Simulation summary

At the DFT-r2SCAN level, Bi1 O4 Sm1 (C2/c, monoclinic) shows a formation energy of -2.17 eV per atom. At the SCAN level, Ag1 In1 S2 (P3m1, trigonal) (remark: doubtful: it includes the strain energy of another functional's geometry) shows a formation energy of -0.51 eV per atom. According to r2SCAN+rVV10, Ba1 La1 Sb2 Te6 (P2$_{1}$/c, monoclinic) has a formation energy of -0.99 eV per atom. According to DFT-r2SCAN, As2 Mg2 Pd5 (P4/mmm, tetragonal) has a formation energy of -0.50 eV per atom. At the DFT-r2SCAN level, O16 Sr2 Zr7 (P$\bar{1}$, triclinic) shows a formation energy of -3.62 eV per atom. At the DFT-r2SCAN level, Ti3FeRh2Al3 (P-62m) shows a formation energy of -0.66 eV per atom. According to PBE0, alpha-NbO$_{2}$ (I4$_{1}$/a, tetragonal) has a formation energy of -2.67 eV per atom. Experiment gives it a formation enthalpy of -795 kJ/mol, or -2.747 eV/atom (298 K). According to DFT-r2SCAN, Cd1 Mg1 Se2 (Pna2$_{1}$, orthorhombic) has a formation energy of -1.12 eV per atom. According to DFT-r2SCAN, rock salt HfN (Fm$\bar{3}$m, cubic) has a formation energy of -1.92 eV per atom. In the lab, it shows a formation enthalpy of -88.24 kcal/mol (cubic). At the r2SCAN+rVV10 level, K2Sc2Sb2O (I4/mmm) shows a formation energy of -1.57 eV per atom. According to DFT-r2SCAN, Al1 In1 Mg1 Y1 (Pmmm, orthorhombic) has a formation energy of -0.42 eV per atom. At the vdW-DF3-opt2 level, Hf1 Po2 Te3 (Cmcm, orthorhombic) shows a formation energy of -0.37 eV per atom. At the PET-MAD-S 1.6 (machine-learned potential) level, Br1 F3 Sn2 (Cmcm, orthorhombic) shows a formation energy of -2.06 eV per atom. According to r2SCAN+D3(BJ), HfPt3Pd4 (Immm) has a formation energy of -0.59 eV per atom. According to DFT-r2SCAN, Ga27AsN26 (F-43m) has a formation energy of -0.56 eV per atom. According to DFT-r2SCAN, a randomly mixed alloy of Ca$_{0.7}$Sr$_{1.3}$CuO$_{3}$ (Immm, orthorhombic) has a formation energy of -2.34 eV per atom.